tetragonal CoTiO<sub>4</sub> [No. 109] by r2SCAN+U => bulk modulus K 238 GPa
rhombohedral InB<sub>4</sub>N<sub>4</sub>P [No. 160] by r²SCAN (remark: without LO-TO splitting) => ω<sub>max</sub>(Γ) 1273 1/cm
orthorhombic CuCr<sub>2</sub>PuO<sub>8</sub> [No. 65] by r2SCAN+U => magnitude of the Cu spin magnetic moment with spin-orbit coupling 0.84 μ_B, magnitude of the Cr spin magnetic moment with spin-orbit coupling 1.98 μ_B, magnitude of the Pu spin magnetic moment with spin-orbit coupling 2.18 μ_B, total spin moment (SOC included) 4.91 μB per formula unit
orthorhombic C<sub>4</sub>H<sub>6</sub>N<sub>2</sub>S<sub>2</sub>Ge [No. 59] by PBEsol+D3(BJ) => theoretical band gap 3.59 eV
rhombohedral InAl<sub>2</sub>N<sub>3</sub> [No. 146], neutral Al vacancy (VAl) (site 2 of 2), 24-site supercell, all Δμ = 0 relative to the elemental phases by BLYP (remark: doubtful: it includes the strain energy of another functional's geometry) => ΔE<sub>f</sub> 9.15 eV
rhombohedral BiZn<sub>2</sub>SbO<sub>6</sub> [No. 146], (11-20) surface plane, 2 O termination above O and BiZn<sub>2</sub>Sb, from the bulk band edges by HSE06 => surface electron affinity χ 3.71 eV
monoclinic SrCr<sub>5</sub>S<sub>8</sub> [No. 8] by r²SCAN => DOS at E<sub>F</sub> 0.27 per eV per atom
orthorhombic Ag<sub>5</sub>Zn<sub>2</sub>Al [No. 55] by r²SCAN => perceptual lightness L* 88, colour parameter a* 0.00, colour coordinate b* 1, CIELAB chroma C* 1
trigonal YbMgCdP<sub>2</sub> [No. 156] by r²SCAN => CBM effective mass 0.32 m0
rhombohedral ordered Cs<sub>0.375</sub>Rb<sub>0.125</sub>K<sub>0.5</sub>Cl [No. 166] by r2SCAN+rVV10 => V<sub>zz</sub> at the Cs nucleus -4.96 ×10²¹ V/m², η<sub>Q</sub>(Cs) 0.42, Cs quadrupolar coupling magnitude 0.411 MHz, maximum cesium nuclear quadrupole resonance (NQR) frequency 0.086 MHz, V<sub>zz</sub> at the Rb nucleus -2.69 ×10²¹ V/m², η<sub>Q</sub>(Rb) 0.00
orthorhombic TiNb<sub>6</sub>Au [No. 38] by PET-MAD-S 1.6 (machine-learned potential) => heat of formation -0.09 eV/atom
tetragonal Mg<sub>2</sub>Rh<sub>3</sub>In [No. 123] by r²SCAN => plasma frequency 5.92 eV, rms electron group velocity at E<sub>F</sub> 7.31 ×10⁵ m/s, product of resistivity and mean free path 10.6 ×10⁻¹⁶ Ω m², minimum plasma energy ħω_p 5.45 eV, plasma frequency along the direction where it is highest 6.14 eV, ρλ product along the best axis 9.67 ×10⁻¹⁶ Ω m²